Simulation summary

Formula & Symmetry & Theory & Result \\
\hline
Sr2AuGa7 & P-4m2 & DFT-r2SCAN & field gradient Vzz (Sr) -1.60 ×10²¹ V/m²; field gradient's asymmetry (Sr) 0.63; quadrupole coupling size (Sr) 11.8 MHz; highest NQR line (Sr) 1.90 MHz \\
Cr$_2$GeK$_2$Se$_6$ & C2/m, monoclinic & r2SCAN+rVV10 & field gradient Vzz (K) -2.39 ×10²¹ V/m²; field gradient's asymmetry (K) 0.02; quadrupole coupling size (K) 3.48 MHz; highest NQR line (K) 1.74 MHz; field gradient Vzz (Cr) 0.38 ×10²¹ V/m²; field gradient's asymmetry (Cr) 0.97 \\
Hg2(HF2)F4 & C2/m & DFT-r2SCAN & field gradient Vzz (H) 0.82 ×10²¹ V/m²; field gradient's asymmetry (H) 0.14; quadrupole coupling size (H) 0.057 MHz; highest NQR line (H) 0.044 MHz \\
CuRhY & Cmcm, orthorhombic & DFT-r2SCAN & field gradient Vzz (Y) 4.61 ×10²¹ V/m²; field gradient's asymmetry (Y) 0.85; field gradient Vzz (Rh) 9.96 ×10²¹ V/m²; field gradient's asymmetry (Rh) 0.39; field gradient Vzz (Cu) 5.45 ×10²¹ V/m²; field gradient's asymmetry (Cu) 0.08 \\